First-principles data

crystal, space group, theory, result
Pb2SnSSe2, Immm, r2SCAN+rVV10, cell volume V 327.7 Å³; number of atoms in the cell 12
Zn3STe2, I212121, PBEsol, unit cell volume (24 atoms) 539.3 Å³; volume per atom 22.47 Å³